Calculations on SrAs3 (C2/m) with r2SCAN+rVV10 yield a distance to the next valence band of 0.63 eV.